Computed values

crystal, space group, case, theory, remark, result
CaCeCu₂O₄, C2/m, -, r2SCAN+U, -, total magnetic moment per atom 0.00 μB/atom
amorphous Si15Ge6Se54Te25, -, -, r2SCAN+rVV10, a learned potential made the glass; this method failed its lab check; its conductivities tend to be low, κ_AF at 100 K 0.112 W m⁻¹ K⁻¹; κ_AF at 150 K 0.117 W m⁻¹ K⁻¹; κ_AF at 200 K 0.119 W m⁻¹ K⁻¹; κ_AF at 250 K 0.121 W m⁻¹ K⁻¹; κ_AF at 400 K 0.122 W m⁻¹ K⁻¹; κ_AF at 500 K 0.123 W m⁻¹ K⁻¹
LaTiO3, R-3c, -, r2SCAN+U, -, magnitude of C_Q(Ti) 35.9 MHz; position of the highest-frequency peak in the titanium NQR spectrum 7.70 MHz; main component V_zz of the EFG tensor at O 1.24 ×10²¹ V/m²; η_Q(O) 0.12; magnitude of C_Q(O) 0.770 MHz; position of the highest-frequency peak in the oxygen NQR spectrum 0.230 MHz
C2/c SrAl4O7(001) on Fm-3m BaS(100), -, -, r2SCAN+rVV10, -, closest atomic contact across the interface 2.35 Å
MgRhY, Pnma, -, r2SCAN, -, minimum Mg–Rh interatomic distance 2.72 Å; minimum Y–Rh interatomic distance 2.91 Å
HgMg₃Se₈Zn₄, P3m1, -, r2SCAN, -, V/N 24.9 Å³/atom
C10H12N2, Cc, -, r2SCAN+rVV10 shifted to the HSE06 gap, -, long-wavelength index of refraction 1.77; electronic dielectric constant 3.14; n at 589 nm 1.82; Δn (long-wavelength limit) 0.171; optical anisotropy Δn (589 nm) 0.195; Abbe no. 21
IrPd₂Te₆, C2/m, -, r2SCAN+rVV10, -, tellurium 5p occupation number per atom 4.1; occupied Te 5p band centre relative to E_F -3.27 eV
Co₂Fe₉Ni, P4/mmm, -, PBEsol, -, density of states within about 0.4 eV of the Fermi energy 0.841 states/eV per atom; spin polarization P close to the Fermi level -19.45 %; G_VRH 99.77 GPa; VRH Young's modulus 258.4 GPa; second-order elastic constant C11 356.9 GPa; second-order elastic constant C12 92.27 GPa
GeS2, I-42d, -, r2SCAN, -, highest polar LO phonon frequency 420 cm⁻¹
Ge₃Y, Cmcm, -, r2SCAN, -, pressure coefficient of the highest-frequency mode 3.5 cm-1/GPa; Gruneisen parameter of the highest phonon mode 1.10; lowest Grüneisen parameter among modes from 50 cm-1 upward 0.86; bulk modulus 80 GPa
Br₂NaO₄Sb₃, Amm2, -, PBEsol, -, orientationally averaged effective hole mass (harmonic average) 0.911 mₑ; G_VRH 28.74 GPa; VRH Young's modulus 72.89 GPa; polycrystalline Poisson's ratio ν (Hill average) 0.268; polycrystalline longitudinal sound velocity 3.974 km s⁻¹
Br₂Cs₆FI₃, C2/m, -, r2SCAN+rVV10, -, convex hull distance ΔE_hull 74 meV/atom; E_coh 3.07 eV/atom; density 4.03 g/cc; ΔE_f with SOC -1.993 eV/atom
TaZr2S6, P-3m1, -, r2SCAN+D3(BJ), without LO-TO splitting, highest phonon wavenumber at q = 0 (without LO–TO splitting) 372 cm⁻¹
TlAgTe, Pnma, -, r2SCAN, -, density 8.55 g/cc; signed distance to the hull of all other phases (positive above) -12 meV/atom; E_coh 2.67 eV/atom
AsSn₂Ti₆, P6̄2m, -, r2SCAN, -, plasma energy ħω_p 2.1 eV; Fermi velocity v_F (rms) 0.27 ×10⁶ m/s; D(E_F) including both spins 0.41 per eV per atom; λ 0.20; transport e-ph coupling strength (λ_tr) 0.20; phonon energy at which the cumulative transport electron-phonon coupling reaches half its total 24 meV
Ce₂EuF₄S₂, I4/mmm, -, r2SCAN, -, Ce 5d partial density of states at the Fermi level per eV per Ce atom 0.14; Ce 4f partial density of states at the Fermi level per eV per Ce atom 1.10; Eu 5d partial density of states at the Fermi level per eV per Eu atom 0.004; Eu 4f partial density of states at the Fermi level per eV per Eu atom 4.73; S 3p partial density of states at the Fermi level per eV per S atom 0.007; F 2p partial density of states at the Fermi level per eV per F atom 0.022
As₃CsHg₂Mg₂, P4̄m2, -, r2SCAN+rVV10, -, minimum Hg–As interatomic distance 2.63 Å; minimum Mg–As interatomic distance 2.70 Å; minimum Cs–As interatomic distance 3.82 Å
Mn2RuIr9, P4/mmm, -, r2SCAN, -, V/N 14.0 Å³/atom
α-GeTe, R3m, "temperature: 900, bands: hse06, carriers: electrons, doping: 19", "strained cells' levels (r2SCAN, without spin-orbit coupling)", -, electron deformation potential 2.5 eV
Hf₃La₂Mo₁₁O₁₄₄Y₆₈, P1̄, -, r2SCAN, -, heat of formation -3.58 eV/atom
CaF₄Mg, P2₁/c, -, G0W0@r2SCAN, -, smallest direct bandgap in single-shot GW (G₀W₀) with spin–orbit effects 12.24 eV; calculated energy of the minimum direct gap above E_g in G₀W₀ with SO coupling 0.01 eV
Sr3LaMn4O12, Im-3m, -, r2SCAN+U, -, total magnetic moment per atom 0.00 μB/atom
RuY₅Zn₄, P4/mmm, -, r2SCAN, -, main component V_zz of the EFG tensor at Ru 3.56 ×10²¹ V/m²; η_Q(Ru) 0.00; magnitude of C_Q(Ru) 39.6 MHz; position of the highest-frequency peak in the ruthenium NQR spectrum 11.9 MHz
CaHgI2, R-3m, +4.5% biaxial strain in the (11-20) plane, HSE06, -, calculated E_g (direct) 4.243 eV
AuEu, Pnma, -, r2SCAN, -, Bader partial charge averaged over Eu sites 1.29 e; Bader partial charge averaged over Au sites -1.29 e
Gd2Au2Sn, P4/mbm, -, r2SCAN, -, largest on-site spin moment (sphere-integrated) 7.09 Bohr magnetons; energy difference E_non-AM − E_AM between the most stable non-altermagnetic and altermagnetic orders -17 meV per magnetic atom
NiVO3, P-1, at 600 K, r2SCAN+U, -, heat-carrier mean free path (median) 20 nm; median phonon group velocity (heat-carrying modes) 3.8 km s⁻¹; median τ of heat-carrying phonons 4.2 ps
HgS₂Zn, Pmn2₁, -, r2SCAN, -, refractive index n_a (E ∥ a) 2.623; index of refraction for b-polarized light 2.664; n (E ∥ c) 2.586
Ag₂O₄Te, C2/c, -, r2SCAN, -, density 7.08 g/cc
Ca5CoO6, C2/m, -, SOGGA11, -, maximum atom-resolved spin moment 2.571 Bohr magnetons
AuCu3-type Tl₃U, -, -, r2SCAN, -, uranium 6d occupation number per atom 2.6; occupied U 6d band centre relative to E_F -2.46 eV; uranium 5f occupation number per atom 2.9; occupied U 5f band centre relative to E_F -0.82 eV; thallium 6s occupation number per atom 1.3; occupied Tl 6s band centre relative to E_F -6.33 eV